{"compound": "TaNbN2", "space_group": "Imm2", "method": "DFT (PBEsol)", "unit-cell volume (8 atoms) [Å³]": 85.25}
{"compound": "cubic SrPb3", "space_group": "Pm-3m", "method": "DFT (PBEsol)", "unit-cell volume (4 atoms) [Å³]": 120.3}
{"compound": "orthorhombic LaInS3", "space_group": "Cmc2_1", "method": "PET-OMAD-S+D3(BJ) (machine-learned potential)", "unit-cell volume [Å³]": 521.5, "number of atoms in the cell": 20}
{"compound": "monoclinic GeSi3", "space_group": "P2_1/m", "method": "DFT (PBEsol)", "unit-cell volume [Å³]": 165.0, "number of formula units Z": 2, "volume per atom [Å³]": 20.62}
{"compound": "TiNbMoSi", "space_group": "P4mm", "method": "hybrid DFT (HSE06)", "unit-cell volume [Å³]": 62.05, "number of formula units Z": 1, "volume per atom [Å³]": 15.51}
{"compound": "orthorhombic Ca3Ti2ON4", "space_group": "Immm", "method": "r²SCAN+rVV10", "unit-cell volume [Å³]": 272.6, "number of atoms in the cell": 20, "volume per atom [Å³]": 13.63}
{"compound": "trigonal In2GaP2As", "space_group": "P3m1", "method": "PBE+D3(BJ)", "unit-cell volume [Å³]": 299.4, "number of formula units Z": 2}
{"compound": "trigonal Tl2BO4F", "space_group": "P-3m1", "method": "r²SCAN+rVV10", "unit-cell volume [Å³]": 135.1, "number of formula units Z": 1, "volume per atom [Å³]": 16.89}
{"compound": "triclinic Y2Sc6AlGaN10", "space_group": "P1", "method": "DFT (PBEsol)", "unit-cell volume [Å³]": 229.2, "number of formula units Z": 1}
{"compound": "monoclinic Ca2Cu2In", "space_group": "C2/c", "method": "DFT (r2SCAN)", "unit-cell volume [Å³]": 445.4, "number of formula units Z": 4}
{"compound": "tetragonal BaWS4", "space_group": "I4_1/a", "method": "DFT (PBEsol)", "unit-cell volume [Å³]": 659.1, "number of formula units Z": 4}
{"compound": "orthorhombic Ru2Si3", "space_group": "Pbcn", "method": "BLYP", "unit-cell volume (40 atoms) [Å³]": 585.6, "volume per atom [Å³]": 14.64}